First-principles data

- YRh2Sn in P63/mmc, No. 194, neutral vacant Sn site, 32 atoms per supercell, pure elements as reference: DFT-PBEsol E_form 3.88 eV
- Li14P2N6O3 in P-3, No. 147, neutral vacant Li site (9-fold site), 25 atoms per supercell, pure elements as reference: DFT-r2SCAN E_form 2.33 eV
- In8P7As in Pmmm, No. 47, neutral As-on-In antisite defect (site 3 of 4), 32 atoms per supercell, pure elements as reference: r2SCAN+D3(BJ) (remark: doubtful: it includes the strain energy of another functional's geometry) E_form 0.74 eV
- MnPt4Pd3 in I4/mmm, No. 139, neutral O in an interstitial position, 32 atoms per supercell, pure elements as reference: DFT-HSE06 (remark: doubtful: it includes the strain energy of another functional's geometry) E_form 1.79 eV
- NbMo3S2Se6 in P3m1, No. 156, neutral Mo self-interstitial, 36 atoms per supercell, pure elements as reference: PET-MAD-S 1.6 (machine-learned potential) (remark: doubtful: it includes the strain energy of another functional's geometry) E_form 1.40 eV
- PbBPO5 (lead borophosphate) in P3121, No. 152, neutral P self-interstitial, 24 atoms per supercell, pure elements as reference: r2SCAN+rVV10 E_form 4.44 eV
- K4NdDy3Te8 in R-3m, neutral Te vacancy, site 18h at 0.16 0.84 0.1, Te-rich: r2SCAN+rVV10 E_form 4.33 eV
- ZrTaCo4 in F-43m, neutral Ta-on-Zr antisite, 24-atom cell, from the pure elements: MACE-MPA-0 (machine-learned potential) E_form 0.13 eV
- AsS2, neutral vacant S site (next to 2 As) in a sheet, supercell size: 30 atoms, chemical potential limit: S-rich: vdW-DF2 (remark: doubtful: it includes the strain energy of another functional's geometry) E_form 0.64 eV
- YLuS3 in Cmcm, No. 63, neutral Lu self-interstitial, 30 atoms per supercell, pure elements as reference: DFT-r2SCAN E_form 2.29 eV
- Ba2CaPd3O6 in Fmmm, neutral Ba vacancy, site 8f at 0.25 0.25 0.25, Ba-rich: DFT-r2SCAN E_form 7.16 eV
- Ca2Pd4AgSb3 in P-4m2, No. 115, neutral Pd-on-Sb antisite defect (4-fold site), 30 atoms per supercell, pure elements as reference: TM (remark: doubtful: it includes the strain energy of another functional's geometry) E_form 1.80 eV
- TaNbV2O10 in P1, neutral O vacancy (site 1 of 10), 28-atom cell, from the pure elements: r2SCAN+D3(BJ) (remark: doubtful: it includes the strain energy of another functional's geometry) E_form 1.90 eV
- HfPd9Bi2 in P4/mmm, No. 123, neutral vacant Pd site (site 2 of 4), 24 atoms per supercell, pure elements as reference: optPBE-vdW (remark: doubtful: it includes the strain energy of another functional's geometry) E_form 0.34 eV
- MgP2O6 (magnesium metaphosphate) in C2/c, No. 15, neutral vacant O site, 8f site at (0.23, 0.08, 0.85), O-rich conditions: DFT-r2SCAN E_form 4.25 eV
- LaZn3As3 in Pnma, neutral Zn vacancy, site 4c at 0.43 0.25 0.96, Zn-rich: DFT-r2SCAN E_form 1.11 eV